Within LDA, BN in P-6m2, #187 is found to have a cell volume (Z = 2) of 34.27 Å³.

Within PET-OMat-S (machine-learned potential), La5Bi4Sb in Immm is found to have a unit cell volume of 731.9 Å³ and a number of formula units Z of 2.

NdB₄ in P4/mbm, #127 was studied in r2SCANh, where its cell volume (Z = 4) equals 215.2 Å³.

InNiPr in P-62m, #189 was studied in r2SCAN, where its cell volume equals 195.8 Å³, its number of formula units Z equals 3 and its volume per atom equals 21.75 Å³.

Within r2SCAN, CoYH₆ in R-3m, #166 is found to have a cell volume (hexagonal axes) of 176.3 Å³ and a number of atoms in the cell of 24.

Within PBEsol, RuWMo₂CN in C2, #5 is found to have a unit cell volume (12 atoms) of 141.5 Å³.

Within PBEsol, LaSiGeNbO₈ in I-4m2, #119 is found to have a unit cell volume (24 atoms) of 294.7 Å³.

Within PET-MAD-S 1.6 (machine-learned potential), KCuTiN2 in P-4m2 is found to have a unit cell volume (Z = 1) of 79.98 Å³.